First-principles data

r2SCAN meta-GGA predicts that interstitial O in cubic TiW3 intermetallic (Fm-3m) has a volume change on inserting one O atom of 7.0 Å^3 and a change in the cell's net magnetic moment due to a single oxygen interstitial of 0.00 Bohr magnetons.